We ran perturbation theory (r²SCAN) on TlCuZrS3 (Cmcm) (temperature: 900, bands: hse06, carriers: electrons, doping: 19) and found that its electronic permittivity, as AMSET was given it is 9.4.
We ran perturbation theory (r²SCAN) on PdCa$_4$O$_6$ (R$\bar{3}$c, #167) and found that its electronic permittivity, as AMSET was given it is 4.7.
We ran perturbation theory (r²SCAN) on AlNaTe$_3$ (Pnma, #62) (temperature: 600, bands: hse06, carriers: electrons, doping: 19) and found that its electronic permittivity, as AMSET was given it is 6.3.
When Mg4ZnSe5 (Cmc21) (temperature: 900, bands: hse06, carriers: holes, doping: 19) is calculated with perturbation theory (r²SCAN), the electronic permittivity, as AMSET was given it is 4.6.
When CdGe$_7$Te$_8$ (R3m, #160) (temperature: 600, bands: hse06, carriers: holes, doping: 19) is calculated with perturbation theory (r²SCAN), the electronic permittivity, as AMSET was given it is 35.1.
When InRbTe$_2$ (I4/mcm, #140) is calculated with perturbation theory (r²SCAN), the electronic permittivity, as AMSET was given it is 6.1.
We ran perturbation theory (r²SCAN) on ZnLuKTe$_3$ (Cmcm, #63) and found that its electronic permittivity, as AMSET was given it is 6.4.